Simulation summary

Rb2LiTiSb2 (space group Ibam) by r2SCAN+rVV10 -> max. atomic-sphere spin moment ms 0.97 μB
TaMo7 (space group Cmmm) by PET-OMAD-S (machine-learned potential) -> lowest ω_opt(Γ) (< 0 if imaginary) 144.3 cm^-1
SrMgO2 (space group I4_1/amd, No. 141) by DD-r2SCANH -> calculated energy gap 6.22 eV
C8H6Br2HgN4 (space group P2_1/c, No. 14) by r2SCAN+rVV10 shifted to the HSE06 gap -> optical absorption edge at 1 μm⁻¹ (direct transitions only) 3.36 eV, calculated absorption onset relative to the band gap 0.22 eV, optical absorption edge at 10 μm⁻¹ (direct transitions only) 4.29 eV, direct absorption coefficient at 589 nm 0.00 per μm, ideal solar conversion efficiency of a 0.5 micron thick PV cell without phonon-assisted absorption 1.9 %
Sr3BiP (space group P2_1/c, No. 14) by r2SCAN+rVV10 -> distance between the nearest strontium and phosphorus atoms 2.98 Å, distance between the nearest strontium and bismuth atoms 3.36 Å
Ba2Pt2Ge (space group C2/c) by HSE06 -> calculated energy gap 0.00 eV
Ta3MoFe2 (space group P4/mmm) by r2SCAN -> magnetic moment per atom 0.00 μB per atom
AuTeBr8 (space group P-1) by r2SCAN with spin–orbit coupling -> valence-band spin-splitting energy 0.00 meV, spin-splitting coefficient αVB 0.00 eV Å, conduction-band spin splitting 0.00 meV, conduction band spin splitting parameter αc 0.00 eV Å